First-principles data

La3RhNTe (#11) by r2SCAN+rVV10 => absorption of a small sphere in water (400 to 700 nm) 10 μm²/μm³, absorption of a small sphere in water (700 to 1350 nm) 4.9 μm²/μm³
Ga3Al5PAs7 (#160) by MACE-MPA-0 (machine-learned potential) (remark: without LO-TO splitting) => highest zone-center phonon 380 cm⁻¹